First-principles data

Q: What does hybrid DFT (HSE06) give for SbAsS3 (P21/c)?
A: The calculated electronic band gap is 2.68 eV.
Experimentally, SbAsS3 (amorphous) has an optical gap of 1.87 eV (film, 298 K, indirect allowed Tauc fit, after 532 nm laser illumination, optical transmission).